{"formula": "tetragonal potassium perrhenate (KReO4)", "sg": "I-42m", "xc": "r2SCAN", "volume of the unit cell [Å³]": 226.6, "number of formula units Z": 2}